DFT results

Formula; Space group; Case; Functional; Remark; Result
ScIrSi; Pnma, #62; -; r²SCAN; -; ρλ along the worst axis 63.0 ×10⁻¹⁶ Ω m²
Ho3Pt4; R-3; -; r²SCAN; 4f levels left out; calculated band-gap energy 0.0 eV
YNiAl2; Cmcm, #63; -; r²SCAN; -; "root-mean-square displacement of Y along one axis at 298 K 0.077 Å; root-mean-square displacement of Ni along one axis at 298 K 0.074 Å; root-mean-square displacement of Al along one axis at 298 K 0.080 Å"
MnPdAu2; P4/mmm; -; r²SCAN; -; Fermi-level density of states g(E_F) in the presence of SOC 0.22 per eV per atom
ZrTe; -; Br replacing Te in a sheet, substituted fraction x = 1/18; r2SCAN+SOC; doubtful: it includes the strain energy of another functional's geometry; ΔE_sub 0.5 eV
RbAgCuBr6; Cm; -; r2SCAN+rVV10 shifted to the HSE06 gap; -; "calculated optical absorption onset relative to E_g 0.16 eV; direct absorption edge (α = 10 μm⁻¹) 0.79 eV; α_dir(589 nm) 38 per μm; ideal solar conversion efficiency of a 0.5 micron thick PV cell without phonon-assisted absorption 18.1 %"
BaLa2ZrO6; R3, #146; -; GGA-PBEsol; -; Θ_D (elastic) 329.1 K
Sc7InN8; I4/mmm, #139; -; HSE; -; ΔH_f -1.8 eV atom⁻¹
Bi6Te3S5; Cm, #8; -; N12; doubtful: it includes the strain energy of another functional's geometry; ΔH_f -0.2 eV atom⁻¹
TiBr2; P-3m1; -; r2SCAN+U+rVV10; -; largest on-site spin moment (sphere-integrated) 1.61 μ_B
Zr2TiPd4P4; Pm, #6; -; r²SCAN; -; "ω_p 0.95 eV; root-mean-square Fermi velocity 2.14 ×10⁵ m/s; bulk resistivity × electron mean free path 129 ×10⁻¹⁶ Ω m²; plasma frequency along the direction where it is lowest 0.74 eV; maximum plasma frequency 1.14 eV; product of bulk resistivity and mean free path (ρ_0λ) along the optimal axis 104 ×10⁻¹⁶ Ω m²"
low quartz (SiO2); -; C–K defect pair (C_Si–K_i); HSE; "the host may rearrange around C_Si–K_i(-1); the host may rearrange around K_i(-1)"; binding energy of the complex (energy cost of separating the pair) for C_Si× + K_i′ -> (C_Si–K_i)′ 2.20 eV